DFT results

compound	symmetry	method	average energy of the polar longitudinal-optic modes [meV]
Ca₂AlRhO₅	Cmc2₁, #36	r2SCAN meta-GGA	63